First-principles data

When orthorhombic RhIn3 (Pnma) is calculated with r2SCAN, the average Bader volume of Rh is 20.5 Å^3 and the average Bader volume of In is 20.8 Å^3.
We ran r2SCAN+rVV10 on orthorhombic LiH2SI (Pmma) and found that its average Bader volume of Li is 4.0 Å^3, its average Bader volume of H is 6.4 Å^3, its average Bader volume of S is 29.9 Å^3 and its average Bader volume of I is 50.8 Å^3.
When monoclinic Rb3Np2ZrSe6 (C2/m) is calculated with r2SCAN+rVV10, the average Bader volume of Rb is 28.0 Å^3, the average Bader volume of Np is 22.4 Å^3, the average Bader volume of Zr is 15.5 Å^3 and the average Bader volume of Se is 36.4 Å^3.
We ran r2SCAN on monoclinic Sc6GaTe3S2 (C2/m) and found that its average Bader volume of Sc is 11.9 Å^3, its average Bader volume of Ga is 30.8 Å^3, its average Bader volume of Te is 36.2 Å^3 and its average Bader volume of S is 26.9 Å^3.